Simulation summary

compound; symmetry; functional; energy above hull (E_hull) [meV per atom]; atomization energy per atom [eV/atom]; Fermi-level density of states [per eV per atom]; band-structure Sommerfeld coefficient γ_band [mJ/(mol K²)]; D_calc [g cm⁻³]
FeRuRhGa; F-43m, no. 216; DFT (r2SCAN); 0.0; 5.22; 0.38; 3.56; 10.28